Computed values

Q: What does r2SCAN meta-GGA give for LiCaFeN2 (space group P21/c)?
A: The calculated minimum direct energy gap is 1.16 eV.

Q: What does r2SCAN+rVV10 give for Mn2NiSb (space group P4/nmm)?
A: The heat of formation is -0.14 eV/atom.

Task: estimate the G0W0@r2SCAN result for magnesite (MgCO3) (space group No. 167).
Answer: lowest direct r2SCAN+G0W0 bandgap 9.59 eV and G₀W₀/r²SCAN gap difference E_g(direct) − E_g(fundamental) 0.45 eV

Q: What does GGA-PBE give for ErRhZn (space group No. 62)?
A: The density is 9.97 g/cm^3, the energy relative to competing phases is -78 meV per atom and the total density of states (TDOS) at E_F is 0.46 per eV per atom.